YScMnNiIr (space group Pmmm, orthorhombic) by r2SCAN => unit cell volume (10 atoms) 184.9 Å³, volume per atom 18.49 Å³